Crystal; Space group; Case; Theory; Result; experimental value
cubic AlN; F-43m, #216; -; r2SCAN+rVV10, quasi-harmonic to first order, at constant pressure, with the electrons' part, if any; heat capacity at constant pressure at 300 K (r2SCAN) 30.0 J/(mol K); AlN (P63mc): heat capacity 30 J/(mol K) (298 K)
Y2Ni4ZnSn3; P-4m2, #115; -; r²SCAN; "energy above the convex hull 47 meV atom⁻¹; energy of cohesion 4.29 eV per atom; D(EF) 0.63 per eV per atom; bare linear specific-heat coefficient γb 14.9 mJ/(mol K²); density 7.57 g/cm³; SOC-corrected formation energy -0.475 eV per atom"; -
Mg2NbO3; P-3m1; on the lattice of Mg2VO3; PBEsol+DMFT; coefficient of the T-linear term in the electronic heat capacity 2.682 mJ/(mol K²); -
PdTe2; Pa-3; -; PET-OMAD-S (machine-learned potential); "lowest Γ-point phonon frequency excluding acoustic modes (imaginary reported as negative) 51.37 cm^-1; mean linear thermal expansivity at 300 K 11.25 ppm/K; average Grüneisen parameter at 300 K 1.616; CP(T = 300 K) 74.13 J/(mol K); entropy at 298.15 K 131.85 J/(mol K)"; "PdTe2 (Cd(OH)2 (C6) type, P-3m1): linear thermal expansion coefficient 12 10⁻⁶/K (along a, 293 to 847 K, high-temperature X-ray diffraction); PdTe2 (CdI2 type, P-3m1): standard entropy 30.25 cal/(mol K) (298.15 K, heat capacity calorimetry); PdTe2 (P-3m1): heat capacity 18.31 cal/(mol K) (298 K)"
TaPd2Ni; P4/mmm, #123; -; PBEsol+DMFT; coefficient of the T-linear term in the electronic heat capacity 22.640 mJ/(mol K²); -
La3Co2Cu4; C2/m, #12; -; r²SCAN; "energy above the convex hull 123 meV atom⁻¹; energy of cohesion 4.11 eV per atom; D(EF) 0.74 per eV per atom; bare linear specific-heat coefficient γb 15.57 mJ/(mol K²); density 7.11 g/cm³"; -
SrNi2Cu; R3m, #160; -; r²SCAN; "energy above the convex hull 15 meV atom⁻¹; energy of cohesion 3.78 eV per atom; D(EF) 0.54 per eV per atom; bare linear specific-heat coefficient γb 5.04 mJ/(mol K²); density 6.04 g/cm³"; -
fcc Rh; -; -; r²SCAN; "mean linear thermal expansivity at 300 K 8.213 ppm/K; average Grüneisen parameter at 300 K 2.372; CP(T = 300 K) 24.83 J/(mol K); entropy at 298.15 K 31.53 J/(mol K)"; linear thermal expansion coefficient 8.3 10⁻⁶/K (mean coefficient), Grüneisen parameter 2.2 (fcc), heat capacity 25 J/(mol K) (at STP), standard entropy 31.5 J/(mol K) (298 K)